* amorphous Si73C27 at 2.199 g/cm³: r²SCAN+rVV10 (remark: a learned potential made the glass) vibrational entropy at 300 K 1.92 k_B per atom, zero point energy EZP 76.8 meV atom⁻¹
* Si42C58 glass (mass density 2.582 g cm⁻³): r²SCAN+rVV10 (remark: a learned potential made the glass) vibrational entropy at 300 K 1.25 k_B per atom, zero point energy EZP 105 meV atom⁻¹
* amorphous W80Si20: r2SCAN meta-GGA (remark: a learned potential made the glass) vibrational entropy at 300 K 4.13 k_B per atom, zero point energy EZP 32.5 meV atom⁻¹
* Ga5Ge18Te77 glass: r²SCAN+rVV10 (remark: a learned potential made the glass) vibrational entropy at 300 K 5.80 k_B per atom, zero point energy EZP 19.4 meV atom⁻¹